First-principles data

1. monoclinic Sr2YNbO6 in P2_1/c, (10-1)-oriented surface, terminated by O over O and O, from the bulk band edges: HSE06 hybrid DFT surface ionization potential 6.85 eV
2. α-UOF4, (11-20)-oriented surface, terminated by F over UOF2, from the bulk band edges: r2SCAN meta-GGA surface ionization potential 10.39 eV